DFT results

Formula	Symmetry	System	Method	Remark	Result
In2Ga2PAs3	No. 156	-	DFT (PBEsol)	-	lowest optical phonon at the zone centre (negative if imaginary) 37.70 cm⁻¹; mean lattice thermal conductivity at 300 K 14.51 W/(m K); lattice thermal conductivity across the c axis at 300 K 15.60 W/(m K); lattice thermal conductivity along the c axis at 300 K 12.32 W/(m K); mean lattice thermal conductivity at 300 K with a single isotope of each element 14.60 W/(m K)
MnRu6Si5	Cmmm	(001) surface, ending in half a plane of Si over 3 Ru	r2SCAN meta-GGA	-	outer atoms move out from slab middle (Si) -0.33 Å
GaAlSe3	R3c	(11-20) surface, 9.7 Å film	HSE06 hybrid DFT	doubtful: the cells may differ in a second way, such as a distortion that only some of them made, so their differences needn't come from the stated change	calculated smallest direct gap 2.311 eV
Li2Ag3PuO6	No. 12	-	r2SCAN shifted to the HSE06 gap	-	calculated onset above band gap 0.30 eV; onset of direct absorption at 10 per μm 2.20 eV; direct absorption at 589 nm 2.9 per μm; efficiency of an ideal solar cell 0.5 μm thick by direct absorption 19.7 %
Sc2Pt2Ga3Al	Cm	-	r2SCAN meta-GGA	-	reflectance (450 nm) 49 %; reflectance (550 nm) 52 %; reflectance (633 nm) 56 %; reflectance (650 nm) 56 %
Cs3RbN6Br2	P4	-	r2SCAN meta-GGA	-	density 3.737 g/cm³; mean distance to the nearest neighbour 2.273 Å; lattice constant a 6.294 Å; lattice constant c 8.167 Å; mean distance from the Br site to its 18 nearest neighbours 4.052 Å
Ag2PuBr6	P21/c	-	r2SCAN+rVV10	-	site moments (Pu) 4.10 μB
Pmmn RuB2(110) on Cmcm InPO4(001)	-	-	r2SCAN+rVV10	-	shortest distance across 1.43 Å; interface dipole 1.89 eV